With MACE-MPA-0 (machine-learned potential), we obtain for lead lanthanum tin oxide (PbLa₂SnO₆) (R3) a cell volume V (hexagonal axes) of 501.2 Å³ and a number of atoms in the cell of 30. With r²SCAN, we obtain for foordite (Nb₂SnO₆) a unit cell volume (36 atoms) of 469.0 Å³ and a volume per atom of 13.03 Å³. Calculations on Ca₁₅AgGe₁₆N₃₂ (I4̄) with r²SCAN yield a cell volume V of 1684 Å³ and a number of atoms in the cell of 128. With r2SCAN+U+rVV10, we obtain for PbTi4Ge6MoF32 (Pm) a unit cell volume of 651.6 Å³ and a number of atoms in the cell of 44. With PBE+U, we obtain for CaLaNiO4 (Cmcm) a unit cell volume (28 atoms) of 354.8 Å³. With PBE+U, we obtain for lithium yttrium vanadium oxide (LiYV₃O₈) (P3m1) a volume of the conventional unit cell of 149.6 Å³ and a number of formula units Z of 1. With r2SCANh, we obtain for rock-salt CaTe (Fm-3m) a cell volume (8 atoms) of 259.9 Å³. Calculations on magnesium hafnium carbide (MgHf₂C) (P6₃/mmc) with r2SCAN-L yield a unit cell volume of 144.3 Å³ and a number of atoms in the cell of 8. Calculations on Zn₂InOF₅ (Cmm2) with r2SCAN+rVV10 yield a unit-cell volume (36 atoms) of 436.3 Å³. Calculations on lithium silver iron oxide (LiAgFe₂O₄) (P2/m) with PET-OMat-S (machine-learned potential) yield a unit cell volume (Z = 1) of 98.57 Å³. Calculations on CaCu₂NiV₂O₈(OH)₂ (P2₁) with r²SCAN yield a volume of the unit cell of 382.3 Å³ and a number of atoms in the cell of 36. Calculations on titanium vanadium aluminum carbide (Ti₅VAl₂C₄) (P3m1) with HSE yield a cell volume V of 145.8 Å³ and a number of formula units Z of 1. With r²SCAN, we obtain for the La-Ni-In compound LaNi₂In (Pmma) a cell volume V of 154.7 Å³ and a number of atoms in the cell of 8. With GGA-PBEsol, we obtain for lithium tantalum niobium selenide (Li₂TaNbSe₆) (R3) a conventional cell volume (hexagonal axes) of 644.5 Å³ and a number of atoms in the cell of 30. With EAM (force field), we obtain for the Au-Cu-Ag compound Au₉CuAg₂ (Cmmm) a volume of the unit cell of 396.5 Å³ and a number of atoms in the cell of 24. With HISS, we obtain for the W-Co-Cu compound WCo₂Cu (I4/mmm) (remark: doubtful: a missing or small moment may come from starting with too little spin, or none) a volume of the unit cell (Z = 2) of 91.09 Å³. With LDA, we obtain for the Mo-Cr-Fe compound Mo₂Cr₃Fe (R3̄m) a volume of the conventional unit cell (hexagonal axes) of 218.5 Å³ and a number of atoms in the cell of 18. With GGA-PBEsol, we obtain for barium tin titanium oxide (Ba₂SnTiO₆) (P4/mmm) a unit cell volume of 133.3 Å³ and a number of atoms in the cell of 10. Calculations on indium gallium magnesium oxide (InGaMgO₄) (R3m) with r2SCAN+D3(BJ) yield a volume of the conventional unit cell (hexagonal axes) of 241.7 Å³, a number of atoms in the cell of 21 and a volume per atom of 11.51 Å³. Calculations on the Nb-Ni-Pt compound Nb₈NiPt₃ (C2/m) with MACE-MPA-0 (machine-learned potential) yield a unit cell volume of 403.0 Å³ and a number of formula units Z of 2. Calculations on WIr6 (P63/m) with r²SCAN yield a cell volume (14 atoms) of 201.6 Å³. With PET-OMat-S (machine-learned potential), we obtain for barium hafnium sulfide (Ba₂HfS₄) (I4/mmm) a cell volume V (14 atoms) of 390.9 Å³. With r2SCAN+rVV10, we obtain for Hg2ScBr5 (C2/m) a unit cell volume of 959.7 Å³ and a number of formula units Z of 4. With r²SCAN, we obtain for Ca2SnN2 (P42/mbc) a volume of the conventional unit cell (Z = 8) of 684.0 Å³ and a volume per atom of 17.10 Å³.